Computed values

r2SCAN run on Ga4Pt3RhCa2 [P-4m2] finished: colour CIELAB (L*) = 83, colour CIELAB (a*) = -2, colour CIELAB (b*) = 6, colour CIELAB (C*) = 6
r2SCAN run on BiTi2As [P63/mmc] finished: shear modulus = 61.7 GPa, Young's modulus = 155 GPa, Poisson ratio = 0.25, density = 7.91 g/cm³, hydrostatic bulk modulus = 105 GPa, universal anisotropy index = 0.69
r2SCAN run on Cu4HfSc3 [R-3m] finished: energy of formation = -0.2 eV/atom
PET-OMat-S (machine-learned potential) run on MgZn5SeTe5 [P3m1] finished: bulk modulus = 42 GPa